Calculated properties

Compound, Space group, Functional, Result
Ti5Fe, Cmmm, PBEsol, cell volume V 182.2 Å³; number of formula units Z 2
CdZnBr4, P-1, PET-OMAD-S+D3(BJ) (machine-learned potential), unit cell volume 150.4 Å³; number of atoms in the cell 6
Au3Zn, P6_3/mmc, r2SCAN+rVV10, unit cell volume (8 atoms) 130.8 Å³
Ba2ZrSnO6, Fm-3m, PBE, volume of the unit cell (Z = 4) 596.4 Å³; volume per atom 14.91 Å³
EuMn2Fe2Ge2, Pmn2_1, PBE+U, unit cell volume (14 atoms) 221.2 Å³
RbRa2Nb3O10, Cm, HSE06, conventional cell volume (32 atoms) 479.7 Å³
Dy2ZnS4, Pnma, r2SCAN, unit-cell volume (Z = 4) 669.8 Å³
RbAuCl3, C2/m, HSE06, volume of the unit cell (Z = 4) 656.8 Å³
CrV2O6, Pc, r2SCAN+U, volume of the unit cell 178.9 Å³; number of atoms in the cell 18
CsIF2, C2/m, r2SCAN+rVV10, unit cell volume 218.7 Å³; number of formula units Z 2; volume per atom 27.34 Å³
CrFeRh, I4mm, r2SCAN, unit cell volume 80.34 Å³; number of formula units Z 2
HgMn6Te7, I-4m2, PBEsol, unit cell volume 863.4 Å³; number of atoms in the cell 28
InBAsSb, P3m1, PBE, volume of the conventional unit cell 94.85 Å³; number of atoms in the cell 4; volume per atom 23.71 Å³
Ba2NiAlN3, Pca21, r2SCAN+rVV10, cell volume (Z = 4) 492.8 Å³
dicalcium aluminosilicate (Ca2Al2SiO7), P2_1, r2SCAN, volume of the unit cell 297.8 Å³; number of atoms in the cell 24
DyCu3B2, P6/mmm, r2SCAN, conventional cell volume (6 atoms) 71.65 Å³